DFT results

Calculations on ordered Cs0.25Rb0.75Br2 [Cm, No. 8] with r²SCAN+SOC yield a volume of the unit cell (24 atoms) of 1027 Å³ and a volume per atom of 42.78 Å³.
Calculations on InSm3N [Pm-3m, No. 221] with DFT (r2SCAN) yield a volume of the conventional unit cell (5 atoms) of 120.2 Å³.
Calculations on PbO [Cmcm] with r²SCAN+rVV10 yield a volume of the unit cell (Z = 4) of 152.9 Å³.
Calculations on AlSc3N4 [C2/m, No. 12] with MACE-MPA-0 (machine-learned potential) yield a cell volume V of 172.3 Å³ and a number of formula units Z of 2.
Calculations on Fe3KO5 [R32, No. 155] with PBE+U yield a cell volume V (hexagonal axes, Z = 6) of 653.9 Å³.
Calculations on TlSiTe2 [P-421c] with r²SCAN+rVV10 yield a conventional cell volume (Z = 8) of 1054 Å³ and a volume per atom of 32.93 Å³.
With DFT (r2SCAN), we obtain for Ga16Y7Sb [P6/mmm, No. 191] a cell volume V (24 atoms) of 503.8 Å³.
Calculations on Nb2CN [P4/mmm, No. 123] with DFT (PBE) yield a unit cell volume of 44.08 Å³ and a number of formula units Z of 1.
With r²SCAN+rVV10, we obtain for NbZn7Hg24Se32 [I-42m, No. 121] a unit cell volume of 3514 Å³, a number of atoms in the cell of 128 and a volume per atom of 27.45 Å³.
With DFT (PBEsol), we obtain for Cs3KH4 [Pm-3m] a cell volume V of 232.5 Å³ and a number of formula units Z of 1.
With DFT (r2SCAN), we obtain for Au4Ag3Cu2 [C2/m, No. 12] a cell volume V of 291.4 Å³, a number of atoms in the cell of 18 and a volume per atom of 16.19 Å³.
With DFT (PBEsol), we obtain for BaB6 [Pm-3m, No. 221] a unit-cell volume of 76.23 Å³, a number of atoms in the cell of 7 and a volume per atom of 10.89 Å³.
Calculations on Ca4AsS2Cl [I4/mmm, No. 139] with MACE-MPA-0 (machine-learned potential) yield a cell volume V of 397.5 Å³, a number of formula units Z of 2 and a volume per atom of 24.84 Å³.
With PET-MAD-S 1.6+D3(BJ) (machine-learned potential), we obtain for Ga2PN [P-4m2, No. 115] a unit cell volume (Z = 2) of 121.3 Å³.
Calculations on WSi2C3 [Imm2] with DFT (r2SCAN) yield a conventional cell volume (Z = 2) of 134.5 Å³.
Calculations on RuSiO4 [I-4, No. 82] with DFT (r2SCAN) yield a unit cell volume of 192.7 Å³ and a number of formula units Z of 2.